First-principles data

Q: What does r2SCAN give for rhombohedral Sr2AgCu (No. 160)?
A: The volume of the unit cell (hexagonal axes) is 407.9 Å³ and the number of formula units Z is 3.

Q: What does MACE-MPA-0 (machine-learned potential) give for La2Ru2Ga2C (C2/m)?
A: The unit-cell volume (Z = 2) is 278.4 Å³ and the volume per atom is 19.88 Å³.

Q: What does PBE give for Heusler MgNi2In?
A: The conventional cell volume is 237.3 Å³, the number of formula units Z is 4 and the volume per atom is 14.83 Å³.

Q: What does r2SCAN give for Ca4Mg3Zn (P4/mmm)?
A: The volume of the unit cell (8 atoms) is 235.8 Å³ and the volume per atom is 29.47 Å³.

Q: What does HSE06 give for tetragonal NaInF2Cl2 (No. 123)?
A: The cell volume (Z = 1) is 139.1 Å³.

Task: estimate the vdW-DF-cx result for monoclinic In5Sb2As3 (No. 5).
Answer: volume of the conventional unit cell 619.8 Å³ and number of atoms in the cell 20

Q: What does PET-OMat-S (machine-learned potential) give for MgCdZn3Se5 (R3m)?
A: The unit cell volume (hexagonal axes) is 765.2 Å³ and the number of formula units Z is 3.

Task: estimate the r2SCAN result for hexagonal YMn2Co3 (No. 191).
Answer: unit cell volume 89.64 Å³ and number of atoms in the cell 6

Task: estimate the PET-OMAD-S+D3(BJ) (machine-learned potential) result for orthorhombic tridymite (SiO2) (No. 20).
Answer: volume of the unit cell (Z = 8) 344.9 Å³

Task: estimate the PBEsol+D3 result for orthorhombic Zn3TeSe2 (No. 24).
Answer: volume of the unit cell 521.0 Å³ and number of atoms in the cell 24

Q: What does rev-vdW-DF2 give for rhombohedral Tl2ZrBr6 (No. 148)?
A: The cell volume V (hexagonal axes, Z = 3) is 867.5 Å³ and the volume per atom is 32.13 Å³.

Q: What does r2SCAN give for cubic Li3P (No. 223)?
A: The cell volume V (Z = 2) is 106.5 Å³ and the volume per atom is 13.31 Å³.

Task: estimate the r2SCAN result for trigonal Bi2O3 (No. 152).
Answer: unit cell volume (Z = 3) 291.0 Å³ and volume per atom 19.40 Å³

Q: What does r2SCAN give for Mn4Se5 (C2/m)?
A: The unit cell volume is 380.0 Å³ and the number of formula units Z is 2.

Task: estimate the revPBE result for ThO2 (Fm-3m).
Answer: conventional cell volume (Z = 4) 179.5 Å³

Q: What does PET-OMat-S (machine-learned potential) give for cubic MnCo7 (No. 229)?
A: The volume of the conventional unit cell is 180.1 Å³ and the number of atoms in the cell is 16.

Task: estimate the r2SCAN+D3(BJ) result for HfGeO4 (I-4m2).
Answer: volume of the conventional unit cell (12 atoms) 146.0 Å³

Task: estimate the r2SCAN+rVV10 result for LuAlO3 perovskite.
Answer: volume of the conventional unit cell (20 atoms) 196.8 Å³

Task: estimate the r2SCAN result for rhombohedral BaCa2Mg2Sn2 (No. 166).
Answer: volume of the conventional unit cell (hexagonal axes, 21 atoms) 653.7 Å³ and volume per atom 31.13 Å³

Q: What does mBEEF give for rhombohedral AgTlSe2 (No. 166)?
A: The conventional cell volume (hexagonal axes, 12 atoms) is 281.7 Å³ and the volume per atom is 23.47 Å³.

Q: What does MACE-MPA-0 (machine-learned potential) give for monoclinic Ti3MoCo2Si2Ge (No. 6)?
A: The cell volume V is 125.0 Å³ and the number of formula units Z is 1.

Task: estimate the r2SCAN result for NbTcO4 (P21).
Answer: unit cell volume 135.2 Å³, number of formula units Z 2 and volume per atom 11.27 Å³

Task: estimate the mBEEF result for Mg3HgTeSe3 (R3m).
Answer: cell volume (hexagonal axes) 687.1 Å³ and number of atoms in the cell 24

Q: What does LDA give for rhombohedral Tl2Al2SO3 (No. 166)?
A: The cell volume (hexagonal axes) is 453.5 Å³, the number of atoms in the cell is 24 and the volume per atom is 18.89 Å³.

Task: estimate the PET-OMat-S (machine-learned potential) result for hexagonal ScAg2Al3 (No. 191).
Answer: volume of the conventional unit cell 109.6 Å³, number of atoms in the cell 6 and volume per atom 18.27 Å³

Task: estimate the EAM (force field) result for PtAu (P4/mmm).
Answer: cell volume (6 atoms) 96.63 Å³

Q: What does r2SCAN give for tetragonal Pd5Ag4Zn (No. 123)?
A: The cell volume V is 156.1 Å³ and the number of atoms in the cell is 10.

Task: estimate the r2SCAN+rVV10 result for ScTe (Fm-3m).
Answer: volume of the conventional unit cell (Z = 4) 201.2 Å³

Task: estimate the HSE06 result for rhombohedral Rb2KCu3P2 (No. 166).
Answer: conventional cell volume (hexagonal axes) 618.5 Å³ and number of formula units Z 3

Task: estimate the PET-MAD-S 1.6 (machine-learned potential) result for rhombohedral ScGaO3 (No. 148).
Answer: unit-cell volume (hexagonal axes, 30 atoms) 319.7 Å³

Task: estimate the vdW-DF2 result for Zn4Se3O (Cm).
Answer: volume of the unit cell 362.5 Å³ and number of atoms in the cell 16

Task: estimate the r2SCAN+rVV10 result for tetragonal Ti2CS2 (No. 139).
Answer: volume of the conventional unit cell (10 atoms) 177.1 Å³